hybrid DFT (HSE06) run on orthorhombic MgHgSe2 (Pna21), (100) face, 14.8 Å thick film finished: theoretical lowest direct band-gap energy E_dir = 2.032 eV
r2SCAN+rVV10 run on trigonal Hf2Sn3S6Se4 (P3m1), pressure: 2 GPa finished: theoretical lowest direct band-gap energy E_dir = 1.518 eV
RS-DDH run on orthorhombic Ca2ZnTe3 (Immm) finished: theoretical lowest direct band-gap energy E_dir = 1.482 eV
r2SCAN+D3(BJ)-ATM run on RbBrF6 (R-3m) finished: theoretical lowest direct band-gap energy E_dir = 4.259 eV